compound	symmetry	system	functional	remark	result	measured
MgHg5Se4Te2	P31m	-	r²SCAN	-	lowest optical phonon frequency at Γ (imaginary shown as negative) 17.48 cm-1	-
Hf2Cr3Mn	C2/m	-	r²SCAN	-	mean atoms-in-molecules (AIM) basin volume for Hf 15.9 Å³; mean atoms-in-molecules (AIM) basin volume for Cr 15.8 Å³; mean atoms-in-molecules (AIM) basin volume for Mn 16.6 Å³	-
monoclinic ZrAu2Zn6	C2/m	-	r²SCAN	-	elastic tensor component C44 25.5 GPa; elastic tensor component C55 46.8 GPa; elastic tensor component C66 43.8 GPa; elastic tensor component C15 30.6 GPa; elastic tensor component C35 -19.3 GPa	-
largely disordered SrZr on amorphous ZrO2 with 4.5 O/nm² between them	-	-	r²SCAN	a learned potential made the glass; this method failed its lab check	effective workfunction Φ_eff 3.572 eV	-
monoclinic Ga2RuOS2	Cm	-	r2SCAN+rVV10	-	ΔE_f -0.7 eV/atom	-
Ti in Cu at 550 K	-	-	r²SCAN	-	ΔG_seg at grain boundaries -0.428 eV; E_seg,min -0.527 eV; solute misfit volume 5.16 Å³	-
rhombohedral Ba2Pd6AuB	R-3m	-	r²SCAN	-	EFG asymmetry parameter η at the Ba site 0.00; principal component of the electric field gradient at the palladium site -7.53 ×10²¹ V/m²; EFG asymmetry parameter η at the Pd site 0.35	-
orthorhombic Mg2InPN4	Pmn2_1	indium-site tin, reservoirs: phases into which the host would decompose	r2SCAN with HSE06 band edges	further charges may be stable	ΔH_f (E_F = E_VBM + E_g/2) 0.37 eV	-
amorphous Si2N2O	-	Y on Si's site, mean over sites	r²SCAN	the same calculation in HSE06 failed its lab check in oxides; a learned potential made the glass	(-/0) charge transition level above the VBM 0.40 eV	-
CaAgCrCl6	P-31c	-	HSE	-	magnitude of the largest Cr magnetic moment within atomic spheres 2.79 Bohr magnetons	-
monoclinic C7H11NO4	P2_1	-	r2SCAN+rVV10	-	bulk modulus divided by modulus of rigidity 1.90; longitudinal wave speed c_L 4.57 km s⁻¹; transverse elastic wave velocity v_t 2.54 km s⁻¹; average acoustic velocity 2.83 km s⁻¹; Debye temperature 426 K; minimum lattice thermal conductivity κ_min 1.4 W m⁻¹ K⁻¹	-
monoclinic In2SiO5	C2/m	-	r²SCAN	-	total magnetic moment per atom 0.0 μB/atom	-
hexagonal Ti3SiC2	P6_3/mmc	-	PBE+D3	-	longitudinal sound speed 9.31 km s⁻¹; shear-wave speed 5.74 km s⁻¹; Debye temperature 830 K	longitudinal speed of sound = 9100 m/s, or 9.1 km/s (312 MAX phase), transverse speed of sound = 5570 m/s, or 5.57 km/s (312 MAX phase), Debye temperature = 813 K (312 MAX phase, from elastic constants)
hexagonal BaSr2In6	P6/mmm	-	r²SCAN	-	absolute value of eQV_zz/h at the indium nucleus 132 MHz; position of the highest-frequency peak in the indium NQR spectrum 21.8 MHz	-
Zn2(SeO3)Cl2	P21/c	-	r2SCAN+rVV10	-	effective mass of holes at an angle of 7° to [101] 2.5 m_e; effective mass of holes at an angle of 7° to [10−1] 4.5 m_e; hole effective mass along the b axis 12 m_e	-
ZrTi6Bi6	P6/mmm	-	r²SCAN	-	B_0 93 GPa	-
hexagonal Mg3Sc3Cu2	P-62m	-	HSE	-	lowest optical phonon frequency at Γ (imaginary shown as negative) 47.48 cm-1	-
La2Pd2SbAs	P-6m2	-	r²SCAN	-	average volume per atom 24 A^3/atom	-
orthorhombic ZnBeS2	Pmc2_1	-	r²SCAN	-	B_0 87 GPa	-
monoclinic InAl3As2Sb2	Cm	indium-site gallium, site fraction 1/4	HSE	doubtful: it includes the strain energy of another functional's geometry	substitutional energy -0.2 eV	-
tetragonal Ni2CoSi	P4/mmm	-	r²SCAN	-	G 128 GPa; Young's modulus of elasticity 324 GPa; Poisson's ratio (μ) 0.27; mass density 8.13 g/cc; B 231 GPa; universal anisotropy 0.54	-
CsRbRe2O8	R-3m	-	r2SCAN shifted to the HSE06 gap	-	direct-transition absorption onset at α = 1 × 10⁴ cm⁻¹ 6.09 eV; calculated optical absorption onset relative to E_g 0.12 eV; direct-transition absorption onset at α = 10 × 10⁴ cm⁻¹ 6.09 eV; α_direct at λ = 589 nm 0.00 per μm; η_max of an ideal 0.5 μm thick solar cell (direct transitions only) 0.0 %	-
orthorhombic TiNbP	Pnma	-	r²SCAN	-	ΔE_f -1.1 eV/atom	-
rhombohedral Ta2Mn3Os	R-3m	189Os Mössbauer spectrum	r²SCAN	-	Os IS (vs. 189Ir source) -1.89 mm/s	-